Simulation summary

| formula | symmetry | functional | result |
|---|---|---|---|
| half-Heusler YNiBi | F-43m | PBEsol | unit cell volume 260.9 Å³; number of formula units Z 4; volume per atom 21.74 Å³ |
| AgAlTe₂ | P-4m2 | PET-OMat-S (machine-learned potential) | unit cell volume (Z = 1) 125.9 Å³ |